DFT results

Crystal; Space group; System; Method; Result
Cu4TiSe4; P-43m; temperature: 300; Boltzmann equation in r2SCAN; "average κ_L (r2SCAN, 300 K) 3.4 W/m·K; smallest eigenvalue of the κ_L tensor at 300 K (r2SCAN-BTE) 3.36 W/m·K; ratio of maximum to minimum directional lattice thermal conductivity at 300 K from the Boltzmann transport equation with the r2SCAN functional 1.00; average phonon broadening relative to mode frequency at 300 K from the BTE with the r2SCAN functional 3.2 %; fractional contribution of intermode tunnelling to κ_ph at T = 300 K from the phonon Boltzmann equation in r2SCAN 3 %"
delafossite AgRhO2; R-3m; temperature: 300; Boltzmann equation in r2SCAN; average κ_L (r2SCAN, 300 K) 61.8 W/m·K